Calculated properties

At the PBEsol+DMFT level, hexagonal niobium diboride (NbB2) shows an electronic heat capacity coefficient γ of 2.709 mJ/(mol K²). Experimentally, it has a Sommerfeld coefficient of 2.361 mJ/(mol K²).
According to r2SCAN, ScRh6Sb4 (space group P-6m2) has an energy above hull of 86 meV/atom, a cohesive energy of 4.82 eV/atom, a states at Fermi level of 0.54 per eV per atom, an unenhanced Sommerfeld coefficient of 14.1 mJ/(mol K²), a density of 9.77 g/cm³ and a formation energy with spin-orbit coupling of -0.554 eV/atom.
At the r2SCAN level, LaYPd4Ga2 (space group Pmc21, No. 26) shows an energy above hull of 5 meV/atom, a cohesive energy of 4.67 eV/atom, a states at Fermi level of 0.41 per eV per atom, an unenhanced Sommerfeld coefficient of 7.76 mJ/(mol K²) and a density of 8.65 g/cm³.
According to r2SCAN, Ca2Rh3CuGe4 (space group P-4m2) has an energy above hull of 117 meV/atom, a cohesive energy of 4.63 eV/atom, a states at Fermi level of 0.58 per eV per atom, an unenhanced Sommerfeld coefficient of 13.6 mJ/(mol K²) and a density of 6.92 g/cm³.
According to PET-OMAD-S (machine-learned potential), CaPbTe2 (space group R-3m, No. 166) has an entropy at 298.15 K of 194.88 J/(mol K).
According to r2SCAN, Ca2Ni2Ge2N (space group C2/m, No. 12) has an energy above hull of 78 meV/atom, a cohesive energy of 4.33 eV/atom, a states at Fermi level of 0.55 per eV per atom, an unenhanced Sommerfeld coefficient of 9.10 mJ/(mol K²) and a density of 5.16 g/cm³.
According to r2SCAN, Sc3CoIn2 (space group P4/mmm, No. 123) has an energy above hull of 1 meV/atom, a cohesive energy of 4.10 eV/atom, a states at Fermi level of 0.46 per eV per atom, an unenhanced Sommerfeld coefficient of 6.48 mJ/(mol K²) and a density of 5.81 g/cm³.
According to PBEsol+DMFT, Mo2Al3 (space group I4/mmm, No. 139) has an electronic heat capacity coefficient γ of 6.585 mJ/(mol K²).
According to PBEsol+DMFT, Sr2CoAuP2 (space group P-6m2, No. 187) has an electronic heat capacity coefficient γ of 21.900 mJ/(mol K²).
At the r2SCAN level, Zr6As2O (space group C2/m) shows an energy above hull of 38 meV/atom, a cohesive energy of 6.07 eV/atom, a states at Fermi level of 0.54 per eV per atom, an unenhanced Sommerfeld coefficient of 11.43 mJ/(mol K²) and a density of 7.11 g/cm³.
At the r2SCAN+rVV10 level, glassy Si0.2C0.529N0.271:H (15 at.% H, density 3.127 g/cm³) (remark: a learned potential made the glass; the glass is under strong stress; the alloy has partly unmixed) shows a vibrational entropy at 300 K of 0.704 k_B per atom and a zero-point energy of 174 meV/atom.
At the PBEsol+DMFT level, Mo2CrMn3 (space group R-3m, No. 166) shows an electronic heat capacity coefficient γ of 35.718 mJ/(mol K²).
According to r2SCAN, Mn4GaC2P (space group P-6m2, No. 187) has an energy above hull of 111 meV/atom, a cohesive energy of 4.48 eV/atom, a states at Fermi level of 0.16 per eV per atom, an unenhanced Sommerfeld coefficient of 2.96 mJ/(mol K²) and a density of 6.50 g/cm³.
At the r2SCAN level, ZrTi3N (space group Pm-3m) shows a vibrational entropy (50 K) of 6.5 J/(mol K), a vibrational entropy (100 K) of 31.5 J/(mol K), a vibrational entropy (200 K) of 84.5 J/(mol K), a vibrational entropy (298 K) of 125.0 J/(mol K), a vibrational entropy (600 K) of 205.5 J/(mol K) and a vibrational entropy (1000 K) of 268.0 J/(mol K).
At the r2SCAN+rVV10 level, LaInS3 (space group P21/m, No. 11) shows a vibrational entropy (50 K) of 23.0 J/(mol K), a vibrational entropy (100 K) of 62.5 J/(mol K), a vibrational entropy (200 K) of 127.0 J/(mol K), a vibrational entropy (298 K) of 171.5 J/(mol K), a vibrational entropy (600 K) of 255.5 J/(mol K) and a vibrational entropy (1000 K) of 318.0 J/(mol K).
According to r2SCAN, sodium thallide (NaTl) (space group P63/mmc, No. 194) has an energy above hull of 47 meV/atom, a cohesive energy of 1.70 eV/atom, a states at Fermi level of 0.17 per eV per atom, an unenhanced Sommerfeld coefficient of 0.82 mJ/(mol K²), a density of 6.37 g/cm³ and a formation energy with spin-orbit coupling of -0.163 eV/atom. Measurements on NaTl (Fd-3m) find a formation enthalpy of -9 kcal/mol (298 K).
At the r2SCAN level, KAsOF4 (space group P21/c, No. 14) shows a vibrational entropy (50 K) of 22.4 J/(mol K), a vibrational entropy (100 K) of 57.4 J/(mol K), a vibrational entropy (200 K) of 119.0 J/(mol K), a vibrational entropy (298 K) of 168.0 J/(mol K), a vibrational entropy (600 K) of 273.7 J/(mol K) and a vibrational entropy (1000 K) of 359.1 J/(mol K).
At the PBEsol+DMFT level, MoTiGaC (space group P-3m1, No. 164) shows an electronic heat capacity coefficient γ of 3.032 mJ/(mol K²).
At the r2SCAN+rVV10 level, Cs5Rb2OCl (space group Cmc21, No. 36) shows an energy above hull of 67 meV/atom, a cohesive energy of 1.95 eV/atom, a states at Fermi level of 0.53 per eV per atom, an unenhanced Sommerfeld coefficient of 11.25 mJ/(mol K²) and a density of 2.34 g/cm³.
At the r2SCAN level, Al2B3N4As (space group Imm2, No. 44) shows a lowest optical phonon at the zone centre (negative if imaginary) of 171.7 cm⁻¹, a mean linear thermal expansion coefficient at 300 K of 4.237 10⁻⁶/K, a mean Grüneisen parameter at 300 K of 1.140, a heat capacity at constant pressure at 300 K of 142.9 J/(mol K) and an entropy at 298.15 K of 100.4 J/(mol K).
According to a learned potential, harmonic, at constant volume, on a structure that the potential relaxed and DFT didn't, Tl2In4SnSe8 (space group P4, No. 75) has a harmonic heat capacity at 298 K by a learned potential of 362 J/(mol K).
At the r2SCAN level, Hf3Pd12Ga (space group P4/mmm, No. 123) shows an energy above hull of 0.0 meV/atom, a cohesive energy of 5.25 eV/atom, a states at Fermi level of 0.13 per eV per atom, an unenhanced Sommerfeld coefficient of 4.8 mJ/(mol K²), a density of 12.59 g/cm³ and a formation energy with spin-orbit coupling of -0.799 eV/atom.
According to r2SCAN, LaY2Co9 (space group R-3m) has an energy above hull of 72 meV/atom, a cohesive energy of 4.59 eV/atom, a states at Fermi level of 0.86 per eV per atom, an unenhanced Sommerfeld coefficient of 24.2 mJ/(mol K²) and a density of 7.76 g/cm³.
According to r2SCAN, MgTa2Co2 (space group P4/mbm, No. 127) has an energy above hull of 137 meV/atom, a cohesive energy of 5.44 eV/atom, a states at Fermi level of 0.36 per eV per atom, an unenhanced Sommerfeld coefficient of 4.20 mJ/(mol K²), a density of 11.12 g/cm³ and a formation energy with spin-orbit coupling of -0.034 eV/atom.